DFT (r2SCAN) run on α-titanium (P63/mmc, no. 194) finished: cell volume (2 atoms) = 34.61 Å³
AM05 run on LaPdSi (P-6m2) finished: volume of the conventional unit cell (Z = 1) = 65.11 Å³, volume per atom = 21.70 Å³
DFT (PBEsol) run on orthorhombic Pb2PdNd (Cmcm, no. 63) finished: cell volume V (Z = 4) = 422.9 Å³, volume per atom = 26.43 Å³
DFT (PBEsol) run on orthorhombic ordered In0.25Ga0.25Al0.5P (Pmm2, no. 25) finished: unit cell volume (8 atoms) = 171.8 Å³